DFT results

According to DFT (r2SCAN), B in place of Ge or Si at the interface of C49-TiSi2(010) on Si0.5Ge0.5(001) (1.62×10¹⁴ per cm²) (remark: another sort of site lies lower; the Fermi level reaches a band edge; an idealized interface; this method failed its lab check) has an n-type Schottky barrier ΦBn of 0.71 eV and a p-type Schottky barrier height of -0.12 eV.
At the r2SCAN+rVV10 with HSE06 band edges level, a rhombohedral SrSn2As2 (0001) contact on rhombohedral zirconium dichloride (0001) (remark: this method failed a lab check: a barrier's change between two metals on one substrate) shows a ΦBn of 0.75 eV and a ΦBp of 0.62 eV.
At the r2SCAN+rVV10 with HSE06 band edges level, P4/mbm YB4(100) on R-3m RbTmS2(0001) (remark: this method failed a lab check: a barrier's change between two metals on one substrate; 4f levels left out) shows a ΦBn of 2.02 eV and a ΦBp of 1.16 eV.
According to r2SCAN+rVV10 with HSE06 band edges, 1L hafnium disulfide on a gold (110) electrode (remark: this method failed a lab check: a barrier's change between two contacts, against spectra) has a ΦBn of 0.285 eV and a ΦBp of 1.77 eV.
According to r2SCAN+rVV10 with HSE06 band edges, Cmcm ZrSi2(001) on P-3m1 SrMg2Sb2(10-11) (remark: this method failed a lab check: a barrier's change between two metals on one substrate) has a ΦBn of 1.11 eV and a ΦBp of 0.18 eV.